Calculated properties

Task: estimate the HSE06+SOC result for electron transport in ordered Hg0.5Cd0.5O (C2/m).
Answer: thermopower at 300 K for a doping level of 1e+18 cm⁻³ -373 μV K⁻¹, thermopower at 300 K for a doping level of 1e+19 cm⁻³ -185 μV K⁻¹ and thermopower at 300 K for a doping level of 1e+20 cm⁻³ -55 μV K⁻¹

Task: estimate the HSE06 result for tin on the indium site (SnIn) in barium indium gallium oxide (Ba2InGaO5) (Imma).
Answer: (1+/0) donor level above the valence band 2.89 eV and donor ionization energy (1+/0) 0.01 eV

Task: estimate the HSE06 result for the Ta-Cr compound TaCr7 (I4/mmm) (6 GPa).
Answer: calculated band gap Eg 0.00 eV

Task: estimate the r2SCAN result for Ca2CuAg (P21/m).
Answer: volume-normalised absorption cross-section of a small spherical particle in water over 400–700 nm 40 μm²/μm³ and volume-normalised absorption cross-section of a small spherical particle in water over 700–1350 nm 6.1 μm²/μm³